Calculated properties

When NbAu3 (space group Pmmn) is calculated with PBEsol+DMFT, the electronic specific heat coefficient is 3.780 mJ/(mol K²).
When monoclinic Co2Ir3Ru2 (space group C2/m) is calculated with PBEsol+DMFT, the electronic specific heat coefficient is 32.039 mJ/(mol K²).
We ran PBEsol+DMFT on tetragonal Pt6MoNb (space group P4/mmm) (ε_biax = -1.5% in the (001) plane, all other strains zero) and found that its electronic specific heat coefficient is 38.920 mJ/(mol K²).
We ran PBEsol+DMFT on triclinic Pd2CoSb8 (space group P-1) and found that its electronic specific heat coefficient is 11.85 mJ/(mol K²).
When a (110) slab of Pt4Rh (approx. thickness: 9 Å, orientation: {210} (parent cubic basis), substitution: Co for outermost Pt) is calculated with PBEsol+DMFT, the electronic specific heat coefficient is 107.15 mJ/(mol K²).
When cubic Zn7Mo (space group Fm-3m) is calculated with PBEsol+DMFT, the electronic specific heat coefficient is 6.272 mJ/(mol K²).
We ran PBEsol+DMFT on tetragonal Nb4TiTaGe4 (space group P4/m) ((110)-plane biaxial strain: +2.25%) and found that its electronic specific heat coefficient is 15.30 mJ/(mol K²).
When the (110) surface plane of L10 PtV (5.7 Å thick layer) is calculated with PBEsol+DMFT, the electronic specific heat coefficient is 10.496 mJ/(mol K²).
We ran PBEsol+DMFT on hexagonal TiZrSi (space group P-62m) and found that its electronic specific heat coefficient is 4.560 mJ/(mol K²).
When TiMoN (space group P31m) is calculated with PBEsol+DMFT, the electronic specific heat coefficient is 4.026 mJ/(mol K²).
When tetragonal Ti2CuSb3 (space group P-4m2) is calculated with PBEsol+DMFT, the electronic specific heat coefficient is 15.234 mJ/(mol K²).
When the (110) surface plane of cubic SnIrRuMg (space group F-43m) (4.4 Å thick layer) is calculated with PBEsol+DMFT, the electronic specific heat coefficient is 11.040 mJ/(mol K²).
We ran PBEsol+DMFT on hexagonal VSSe (space group P63mc) and found that its electronic specific heat coefficient is 13.242 mJ/(mol K²).
When orthorhombic Zn3Rh6NbHf2 (space group Immm) (uniaxially strained by -0.75% along [010]) is calculated with PBEsol+DMFT, the electronic specific heat coefficient is 11.96 mJ/(mol K²).
When orthorhombic NiPt2Mg (space group Cmmm) (+6.75% shear, axes [010] and [100]) is calculated with PBEsol+DMFT, the electronic specific heat coefficient is 15.816 mJ/(mol K²).
When rhombohedral CuCo3Mo3 (space group R3m) (external pressure of 12 GPa) is calculated with PBEsol+DMFT, the electronic specific heat coefficient is 26.166 mJ/(mol K²).
When Hf2Nb2CN (space group Cmmm) (on the lattice of Hf2Zr2CN) is calculated with PBEsol+DMFT, the electronic specific heat coefficient is 9.132 mJ/(mol K²).
When tetragonal Fe2CaSiP (space group I4mm) is calculated with PBEsol+DMFT, the electronic specific heat coefficient is 13.740 mJ/(mol K²).
When hexagonal ruthenium monoboride (RuB) (space group P-6m2) ((11-20)-plane biaxial strain: +1.2%) is calculated with PBEsol+DMFT, the electronic specific heat coefficient is 1.396 mJ/(mol K²).
When trigonal Pd2Co3Ge3 (space group P3m1) (lattice parameters set to Co3Pd2Ni3 values) is calculated with PBEsol+DMFT, the electronic specific heat coefficient is 24.232 mJ/(mol K²).
When rhombohedral Co4NiGe2 (space group R-3m) ((0001)-plane biaxial strain: +0.75%) is calculated with PBEsol+DMFT, the electronic specific heat coefficient is 36.414 mJ/(mol K²).
When tetragonal Ir3Fe (space group P4/mmm) (ε_biax = +2.25% in the (001) plane, all other strains zero) is calculated with PBEsol+DMFT, the electronic specific heat coefficient is 18.080 mJ/(mol K²).
When orthorhombic Cu2Ba3O5 (space group Immm) is calculated with PBEsol+DMFT, the electronic specific heat coefficient is 6.09 mJ/(mol K²).
When tetragonal NiRhLa2B2N2 (space group P-4m2) is calculated with PBEsol+DMFT, the electronic specific heat coefficient is 6.160 mJ/(mol K²).